formula & symmetry & functional & result \\
\hline
palmierite-type strontium phosphate & - & DFT-r2SCAN & 3p-projected electron count per P site in the occupied bands 1.0; barycentre of the filled part of the P 3p band referenced to the valence band edge E$_{v}$ -4.67 eV; 2p-projected electron count per O site in the occupied bands 5.1; barycentre of the filled part of the O 2p band referenced to the valence band edge E$_{v}$ -2.33 eV \\
double perovskite MnZnLa$_{2}$O$_{6}$ & - & r2SCAN+U & 5d-projected electron count per La site in the occupied bands 1.1; barycentre of the filled part of the La 5d band referenced to the valence band edge E$_{v}$ -2.71 eV; 4f-projected electron count per La site in the occupied bands 0.2; barycentre of the filled part of the La 4f band referenced to the valence band edge E$_{v}$ -1.77 eV; 3d-projected electron count per Zn site in the occupied bands 9.9; barycentre of the filled part of the Zn 3d band referenced to the valence band edge E$_{v}$ -4.55 eV \\
tetragonal AuRuV & P4/nmm, tetragonal & DFT-r2SCAN & 3d-projected electron count per V site in the occupied bands 3.9; barycentre of the filled part of the V 3d band referenced to the Fermi energy -2.51 eV; 4d-projected electron count per Ru site in the occupied bands 7.3; barycentre of the filled part of the Ru 4d band referenced to the Fermi energy -2.89 eV; 5d-projected electron count per Au site in the occupied bands 9.7; barycentre of the filled part of the Au 5d band referenced to the Fermi energy -4.31 eV \\
rhombohedral Sn$_{3}$Bi$_{2}$Te$_{2}$S$_{4}$ & R-3m, rhombohedral & r2SCAN+rVV10 & 5s-projected electron count per Te site in the occupied bands 1.9; barycentre of the filled part of the Te 5s band referenced to the valence band edge E$_{v}$ -11.21 eV; 5p-projected electron count per Te site in the occupied bands 4.3; barycentre of the filled part of the Te 5p band referenced to the valence band edge E$_{v}$ -2.78 eV; 3p-projected electron count per S site in the occupied bands 4.6; barycentre of the filled part of the S 3p band referenced to the valence band edge E$_{v}$ -3.51 eV \\
hexagonal Cu$_{6}$Y$_{2}$La & P6/mmm, hexagonal & DFT-r2SCAN & 3d-projected electron count per Cu site in the occupied bands 9.7; barycentre of the filled part of the Cu 3d band referenced to the Fermi energy -3.24 eV \\
hexagonal HgKSb & P6$_{3}$/mmc, hexagonal & r2SCAN+rVV10 & 3p-projected electron count per K site in the occupied bands 6.0; barycentre of the filled part of the K 3p band referenced to the Fermi energy -14.62 eV; 5d-projected electron count per Hg site in the occupied bands 9.9; barycentre of the filled part of the Hg 5d band referenced to the Fermi energy -7.54 eV; 5s-projected electron count per Sb site in the occupied bands 1.8; barycentre of the filled part of the Sb 5s band referenced to the Fermi energy -9.06 eV \\
Y$_2$IrPtGa$_4$ & Amm2 & DFT-r2SCAN & 4d-projected electron count per Y site in the occupied bands 2.0; barycentre of the filled part of the Y 4d band referenced to the Fermi energy -2.69 eV; 5d-projected electron count per Ir site in the occupied bands 8.0; barycentre of the filled part of the Ir 5d band referenced to the Fermi energy -2.60 eV; 5d-projected electron count per Pt site in the occupied bands 8.9; barycentre of the filled part of the Pt 5d band referenced to the Fermi energy -3.73 eV \\
langasite-type SnGa$_{5}$La$_{3}$O$_{14}$ & - & DFT-r2SCAN & 2p-projected electron count per O site in the occupied bands 4.9; barycentre of the filled part of the O 2p band referenced to the valence band edge E$_{v}$ -1.68 eV \\
AgInAs2O7 & C2/c & DFT-r2SCAN & 4d-projected electron count per Ag site in the occupied bands 9.9; barycentre of the filled part of the Ag 4d band referenced to the valence band edge E$_{v}$ -1.04 eV; 5s-projected electron count per In site in the occupied bands 0.5; barycentre of the filled part of the In 5s band referenced to the valence band edge E$_{v}$ -6.87 eV; 5p-projected electron count per In site in the occupied bands 0.7; barycentre of the filled part of the In 5p band referenced to the valence band edge E$_{v}$ -5.17 eV \\
K$_2$TiSi$_6$O$_{15}$ & P2$_1$ & DFT-r2SCAN & 3p-projected electron count per K site in the occupied bands 6.0; barycentre of the filled part of the K 3p band referenced to the valence band edge E$_{v}$ -11.19 eV; 3d-projected electron count per Ti site in the occupied bands 1.9; barycentre of the filled part of the Ti 3d band referenced to the valence band edge E$_{v}$ -3.08 eV; 3p-projected electron count per Si site in the occupied bands 0.9; barycentre of the filled part of the Si 3p band referenced to the valence band edge E$_{v}$ -4.74 eV \\
orthorhombic AgCu$_{7}$ & Cmmm, orthorhombic & DFT-r2SCAN & 3d-projected electron count per Cu site in the occupied bands 9.8; barycentre of the filled part of the Cu 3d band referenced to the Fermi energy -2.89 eV; 4d-projected electron count per Ag site in the occupied bands 9.8; barycentre of the filled part of the Ag 4d band referenced to the Fermi energy -5.55 eV \\
C24H24I2S2Si2 & P-1 & r2SCAN+rVV10 & 3p-projected electron count per Si site in the occupied bands 1.9; 2p-projected electron count per C site in the occupied bands 3.2; 1s-projected electron count per H site in the occupied bands 0.6; barycentre of the filled part of the H 1s band referenced to the valence band edge E$_{v}$ -5.85 eV; 3p-projected electron count per S site in the occupied bands 3.9; 5p-projected electron count per I site in the occupied bands 5.0 \\
tetragonal AlGa$_{2}$ & P4/mmm, tetragonal & DFT-r2SCAN & 4s-projected electron count per Ga site in the occupied bands 1.2; barycentre of the filled part of the Ga 4s band referenced to the Fermi energy -5.77 eV; 4p-projected electron count per Ga site in the occupied bands 1.9; barycentre of the filled part of the Ga 4p band referenced to the Fermi energy -3.96 eV; 3p-projected electron count per Al site in the occupied bands 1.9; barycentre of the filled part of the Al 3p band referenced to the Fermi energy -5.23 eV \\
orthorhombic PuAg$_{2}$F$_{6}$ & Immm, orthorhombic & r2SCAN+U & 4d-projected electron count per Ag site in the occupied bands 10; barycentre of the filled part of the Ag 4d band referenced to the valence band edge E$_{v}$ -0.65 eV; 6d-projected electron count per Pu site in the occupied bands 1.1; barycentre of the filled part of the Pu 6d band referenced to the valence band edge E$_{v}$ -5.21 eV; 5f-projected electron count per Pu site in the occupied bands 4.6; barycentre of the filled part of the Pu 5f band referenced to the valence band edge E$_{v}$ -2.33 eV \\
Sc4AsS2 & Cmcm & DFT-r2SCAN & 3d-projected electron count per Sc site in the occupied bands 2.0; barycentre of the filled part of the Sc 3d band referenced to the Fermi energy -2.53 eV; 4s-projected electron count per As site in the occupied bands 1.6; barycentre of the filled part of the As 4s band referenced to the Fermi energy -11.55 eV; 4p-projected electron count per As site in the occupied bands 4.1; barycentre of the filled part of the As 4p band referenced to the Fermi energy -3.48 eV \\
orthorhombic BiMg & P2$_{1}$2$_{1}$2$_{1}$, orthorhombic & r2SCAN+rVV10 & 6s-projected electron count per Bi site in the occupied bands 1.9; barycentre of the filled part of the Bi 6s band referenced to the valence band edge E$_{v}$ -10.66 eV; 6p-projected electron count per Bi site in the occupied bands 4.2; barycentre of the filled part of the Bi 6p band referenced to the valence band edge E$_{v}$ -2.18 eV \\
trigonal InAg$_{2}$GdO$_{4}$ & P-3m1, trigonal & DFT-r2SCAN & 5s-projected electron count per In site in the occupied bands 0.6; barycentre of the filled part of the In 5s band referenced to the valence band edge E$_{v}$ -5.30 eV; 5p-projected electron count per In site in the occupied bands 0.7; barycentre of the filled part of the In 5p band referenced to the valence band edge E$_{v}$ -3.51 eV; 2p-projected electron count per O site in the occupied bands 4.9; barycentre of the filled part of the O 2p band referenced to the valence band edge E$_{v}$ -2.75 eV \\
cubic PtCo$_{2}$Te$_{4}$ & Fd-3m, cubic & DFT-r2SCAN & 5p-projected electron count per Te site in the occupied bands 4.1; barycentre of the filled part of the Te 5p band referenced to the Fermi energy -3.79 eV \\
tetragonal IrBa$_{2}$N & I-42d, tetragonal & r2SCAN+rVV10 & 5p-projected electron count per Ba site in the occupied bands 5.9; barycentre of the filled part of the Ba 5p band referenced to the Fermi energy -13.90 eV; 5d-projected electron count per Ir site in the occupied bands 7.8; barycentre of the filled part of the Ir 5d band referenced to the Fermi energy -2.92 eV; 2p-projected electron count per N site in the occupied bands 4.2; barycentre of the filled part of the N 2p band referenced to the Fermi energy -4.75 eV \\
SrGa2Sn4 & Cmmm & DFT-r2SCAN & 5p-projected electron count per Sn site in the occupied bands 2.4; barycentre of the filled part of the Sn 5p band referenced to the Fermi energy -2.84 eV \\
K2NaCaBr5 & Cmc21 & r2SCAN+rVV10 & 3p-projected electron count per K site in the occupied bands 6.0; barycentre of the filled part of the K 3p band referenced to the valence band edge E$_{v}$ -11.78 eV; 4p-projected electron count per Br site in the occupied bands 5.8; barycentre of the filled part of the Br 4p band referenced to the valence band edge E$_{v}$ -1.02 eV \\
monoclinic ThCN & C2/m, monoclinic & DFT-r2SCAN & 2p-projected electron count per N site in the occupied bands 3.8; barycentre of the filled part of the N 2p band referenced to the valence band edge E$_{v}$ -1.82 eV \\
tetragonal Ga$_{2}$InLa$_{5}$ & I4/mcm, tetragonal & DFT-r2SCAN & 5d-projected electron count per La site in the occupied bands 2.1; barycentre of the filled part of the La 5d band referenced to the Fermi energy -1.31 eV; 4f-projected electron count per La site in the occupied bands 0.1; barycentre of the filled part of the La 4f band referenced to the Fermi energy -0.81 eV; 5s-projected electron count per In site in the occupied bands 1.2; barycentre of the filled part of the In 5s band referenced to the Fermi energy -5.28 eV \\
Ni3Au2Ga8 & Cmmm & DFT-r2SCAN & 4p-projected electron count per Ga site in the occupied bands 2.2; barycentre of the filled part of the Ga 4p band referenced to the Fermi energy -4.30 eV \\